When Mg3CdTe4 (space group P-43m) is calculated with full matrix elements in PBEsol, on HSE06's bands, the μp (full-matrix-element calculation) is 41 cm²/Vs. We ran full matrix elements in PBEsol, on HSE06's bands on CdAs2 (space group I4122) (carriers: holes) and found that its μp (full-matrix-element calculation) is 93 cm²/Vs. We ran full matrix elements in PBEsol, on HSE06's bands on zinc-blende BP (space group F-43m) and found that its μp (full-matrix-element calculation) is 1100 cm²/Vs. When ordered In₀.₅Al₀.₅P (space group #115) is calculated with full matrix elements in PBEsol, on HSE06's bands, the μp (full-matrix-element calculation) is 220 cm²/Vs.